Task: estimate the HSE06 hybrid DFT result for NaSbTe2 (C2/c).
Answer: unit cell volume 532.5 Å³ and number of formula units Z 4

Q: What does r2SCAN meta-GGA give for NaBiNi2O6 (P312)?
A: The unit-cell volume is 132.9 Å³ and the number of formula units Z is 1.

Q: What does GGA-PBEsol give for LiNbO3-type ZnGeO3 (R3c)?
A: The unit cell volume (hexagonal axes, 30 atoms) is 286.7 Å³.

Task: estimate the PET-OMAD-S (machine-learned potential) result for Nb2Si4TaTi (Pmm2).
Answer: unit-cell volume 123.1 Å³, number of atoms in the cell 8 and volume per atom 15.39 Å³

Task: estimate the DFT-LDA result for Zr2NTe (P63/mmc).
Answer: volume of the unit cell 135.1 Å³ and number of atoms in the cell 8

Q: What does r2SCAN meta-GGA give for LaO4Sb (I4_1/a)?
A: The cell volume V is 344.1 Å³, the number of formula units Z is 4 and the volume per atom is 14.34 Å³.

Task: estimate the r2SCAN+rVV10 result for Br18Cs6Pb5Tl (P-1).
Answer: unit-cell volume 2342 Å³ and number of atoms in the cell 60

Task: estimate the r2SCAN+rVV10 result for C12H14CoLiN10O2 (C2/c).
Answer: volume of the unit cell (Z = 4) 1797 Å³